DFT results

| Formula | Symmetry | Method | Cell volume per atom [A^3/atom] |
|---|---|---|---|
| MnRh5Cu2 | I4/mmm | DFT (r2SCAN) | 13.2 |